First-principles data

Compound, Space group, System, Method, Result, experiment
intermetallic MnAuZn, I4mm, -, DFT-r2SCAN, energy above hull 35 meV/atom; cohesive energy 2.94 eV/atom; states at Fermi level 0.21 per eV per atom; unenhanced Sommerfeld coefficient 1.53 mJ/(mol K²); density 11.18 g/cm³; formation energy with spin-orbit coupling -0.250 eV/atom, -
bcc Nb, -, -, PET-OMAD-S (machine-learned potential), mean linear thermal expansion coefficient at 300 K 8.255 10⁻⁶/K; mean Grüneisen parameter at 300 K 1.606; heat capacity at constant pressure at 300 K 24.30 J/(mol K); entropy at 298.15 K 37.33 J/(mol K), "linear thermal expansion coefficient = 7.31 10⁻⁶/K (bcc, 291 to 573 K), Grüneisen parameter = 1.59 (bcc), heat capacity = 24.6 J/(mol K) (bcc, 298.15 K), standard entropy = 36.46 J/(mol K) (bcc, 298 K)"
bismuth iron chromium oxide Bi2FeCrO6, R3, -, r²SCAN+U, isochoric heat capacity (50 K) 40 J/(mol K); isochoric heat capacity (100 K) 90 J/(mol K); isochoric heat capacity (200 K) 166 J/(mol K); isochoric heat capacity (298 K) 202 J/(mol K); isochoric heat capacity (600 K) 236 J/(mol K); isochoric heat capacity (1000 K) 244 J/(mol K), -
Ca5Ir3O12, P-62m, -, DFT-r2SCAN, energy above hull 0.0 meV/atom; cohesive energy 5.45 eV/atom; states at Fermi level 0.15 per eV per atom; unenhanced Sommerfeld coefficient 7.0 mJ/(mol K²); density 6.57 g/cm³; formation energy with spin-orbit coupling -2.178 eV/atom, -
titanium niobium carbide Ti3NbC2, R-3m, -, DFT-r2SCAN, energy above hull 79 meV/atom; cohesive energy 6.63 eV/atom; states at Fermi level 0.74 per eV per atom; unenhanced Sommerfeld coefficient 10.44 mJ/(mol K²); density 5.36 g/cm³, -
molybdenum germanide Mo2Ge, P-3m1, -, PBEsol+DMFT, electronic heat capacity coefficient γ 6.408 mJ/(mol K²), -
Y6CO2N2, C2/m, -, DFT-r2SCAN, energy above hull 44 meV/atom; cohesive energy 6.32 eV/atom; states at Fermi level 0.25 per eV per atom; unenhanced Sommerfeld coefficient 6.5 mJ/(mol K²); density 5.61 g/cm³, -
BaPdSi2, Pmmn, -, DFT-r2SCAN, energy above hull 20 meV/atom; cohesive energy 4.50 eV/atom; states at Fermi level 0.34 per eV per atom; unenhanced Sommerfeld coefficient 3.24 mJ/(mol K²); density 5.45 g/cm³, -
ScMg3Pd4, P4/mmm, -, DFT-r2SCAN, energy above hull 0.0 meV/atom; cohesive energy 3.97 eV/atom; states at Fermi level 0.34 per eV per atom; unenhanced Sommerfeld coefficient 6.40 mJ/(mol K²); density 6.93 g/cm³, -
strontium palladium platinum arsenide Sr2PdPt4As3, P-4m2, -, DFT-r2SCAN, energy above hull 103 meV/atom; cohesive energy 4.66 eV/atom; states at Fermi level 0.46 per eV per atom; unenhanced Sommerfeld coefficient 10.8 mJ/(mol K²); density 10.75 g/cm³; formation energy with spin-orbit coupling -0.732 eV/atom, -
Ti2Se2S, R-3m, -, r²SCAN+rVV10, energy above hull 73 meV/atom; cohesive energy 5.07 eV/atom; states at Fermi level 0.40 per eV per atom; unenhanced Sommerfeld coefficient 4.65 mJ/(mol K²); density 4.96 g/cm³, -
intermetallic Hf6NiAl2, Ama2, -, r²SCAN+DMFT at 600 K with a fixed double counting, "magnetic ions' share of the states at the poorer edge of the gap by DMFT, taken as 0 if there is no gap or a wide band sets it 0.00 %; electronic heat capacity coefficient by DMFT 17.01 mJ/(mol K²)", -
intermetallic Mg4AgAu, C2/m, -, DFT-r2SCAN, energy above hull 62 meV/atom; cohesive energy 2.49 eV/atom; states at Fermi level 0.27 per eV per atom; unenhanced Sommerfeld coefficient 3.78 mJ/(mol K²); density 5.87 g/cm³; formation energy with spin-orbit coupling -0.304 eV/atom, -
intermetallic V3Mo3Sn2, R32, -, DFT-r2SCAN, energy above hull 15 meV/atom; cohesive energy 4.79 eV/atom; states at Fermi level 0.45 per eV per atom; unenhanced Sommerfeld coefficient 8.56 mJ/(mol K²); density 8.97 g/cm³; formation energy with spin-orbit coupling -0.106 eV/atom, -
Li2AgSbS4, I-4, -, DFT-r2SCAN, vibrational entropy (50 K) 37.6 J/(mol K); vibrational entropy (100 K) 89.6 J/(mol K); vibrational entropy (200 K) 180.0 J/(mol K); vibrational entropy (298 K) 248.0 J/(mol K); vibrational entropy (600 K) 378.4 J/(mol K); vibrational entropy (1000 K) 478.4 J/(mol K), -
copper nickel oxide CuNi2O3, C2/m, -, "harmonic phonons (r²SCAN+U+rVV10, with PBEsol+U's Born charges)", ratio of the lowest phonon gap's upper edge to its lower (1 if there is no gap) by r2SCAN+U 1; zero-point energy by r2SCAN+U 60.6 meV per atom; vibrational entropy at 298 K by r2SCAN+U 114.6 J/(mol K); harmonic heat capacity at 298 K by r2SCAN+U 120.0 J/(mol K); harmonic heat capacity per volume at 298 K by r2SCAN+U with dispersion forces 3.58 MJ/(m³·K), -
titanium germanide Ti7Ge, P-6m2, -, "PET-OMat, harmonic, at constant volume, on a structure that the potential relaxed and DFT didn't", harmonic heat capacity at 298 K by a learned potential 185.6 J/(mol K), -
Ti6CN2, P42/mnm, -, DFT-r2SCAN, isochoric heat capacity (50 K) 11.7 J/(mol K); isochoric heat capacity (100 K) 61.2 J/(mol K); isochoric heat capacity (200 K) 135.0 J/(mol K); isochoric heat capacity (298 K) 171.9 J/(mol K); isochoric heat capacity (600 K) 208.8 J/(mol K); isochoric heat capacity (1000 K) 218.7 J/(mol K), -
HfZrTiPd4As4, Pm, -, DFT-r2SCAN, isochoric heat capacity (50 K) 86 J/(mol K); isochoric heat capacity (100 K) 183 J/(mol K); isochoric heat capacity (200 K) 244 J/(mol K); isochoric heat capacity (298 K) 260 J/(mol K); isochoric heat capacity (600 K) 271 J/(mol K); isochoric heat capacity (1000 K) 273 J/(mol K), -
Ba2Pd4GaGe3, P-4m2, -, DFT-r2SCAN, energy above hull 53 meV/atom; cohesive energy 4.18 eV/atom; states at Fermi level 0.66 per eV per atom; unenhanced Sommerfeld coefficient 15.5 mJ/(mol K²); density 7.78 g/cm³, -
V3PN, Cmcm, element: V, "r²SCAN, harmonic", ratio of the lowest phonon gap's upper edge to its lower (1 if there is no gap) by r2SCAN 1.07; zero-point energy by r2SCAN 59.8 meV per atom; vibrational entropy at 298 K by r2SCAN 99.0 J/(mol K); mean frequency of V's vibrations by r2SCAN 238 cm⁻¹; mean force constant of V by r2SCAN 198 N/m; root-mean-square displacement of V along one axis at 0 K by r2SCAN 0.0403 Å, -
intermetallic Ti3WRu2, -, "(110)-oriented film, ≈9-Å-thick layer", PBEsol+DMFT, electronic heat capacity coefficient γ 16.476 mJ/(mol K²), -
ZnP3O9, Cc, -, DFT-r2SCAN, energy above hull 98 meV/atom; cohesive energy 4.87 eV/atom; states at Fermi level 0.27 per eV per atom; unenhanced Sommerfeld coefficient 8.3 mJ/(mol K²); density 3.10 g/cm³, -
intermetallic TiAgZn2, P4/mmm, -, DFT-r2SCAN, energy above hull 63 meV/atom; cohesive energy 2.78 eV/atom; states at Fermi level 0.37 per eV per atom; unenhanced Sommerfeld coefficient 3.48 mJ/(mol K²); density 7.68 g/cm³, -
lanthanum platinum telluride La2Pt2Te, I4/mmm, -, r²SCAN+rVV10, energy above hull 116 meV/atom; cohesive energy 5.95 eV/atom; states at Fermi level 0.49 per eV per atom; unenhanced Sommerfeld coefficient 5.80 mJ/(mol K²); density 10.03 g/cm³; formation energy with spin-orbit coupling -1.282 eV/atom, -
TaSbO5, C2/c, -, DFT-r2SCAN, isochoric heat capacity (50 K) 17.5 J/(mol K); isochoric heat capacity (100 K) 51.1 J/(mol K); isochoric heat capacity (200 K) 100.1 J/(mol K); isochoric heat capacity (298 K) 127.4 J/(mol K); isochoric heat capacity (600 K) 158.2 J/(mol K); isochoric heat capacity (1000 K) 168.0 J/(mol K), -
PdSi2P3, Imm2, same cell size and shape as NiSi2P3, PBEsol+DMFT, electronic heat capacity coefficient γ 1.686 mJ/(mol K²), -
intermetallic ZrPdIn, P-62m, -, DFT-r2SCAN, energy above hull 7 meV/atom; cohesive energy 4.74 eV/atom; states at Fermi level 0.44 per eV per atom; unenhanced Sommerfeld coefficient 3.12 mJ/(mol K²); density 8.90 g/cm³, -
SnTiSSe3, Pm, -, PBEsol+DMFT, electronic heat capacity coefficient γ 3.174 mJ/(mol K²), -
Ag4SiO4, P42/n, -, "r²SCAN, harmonic", ratio of the lowest phonon gap's upper edge to its lower (1 if there is no gap) by r2SCAN 1.15; zero-point energy by r2SCAN 58.4 meV per atom; vibrational entropy at 298 K by r2SCAN 267.3 J/(mol K), -
Gd4CCl6, Pbam, -, r²SCAN+rVV10, energy above hull 9 meV/atom; cohesive energy 5.12 eV/atom; states at Fermi level 0.14 per eV per atom; unenhanced Sommerfeld coefficient 3.6 mJ/(mol K²); density 4.65 g/cm³, -
intermetallic Y4PdAg2Ga, R-3m, -, DFT-r2SCAN, energy above hull 23 meV/atom; cohesive energy 4.20 eV/atom; states at Fermi level 0.63 per eV per atom; unenhanced Sommerfeld coefficient 11.84 mJ/(mol K²); density 6.76 g/cm³, -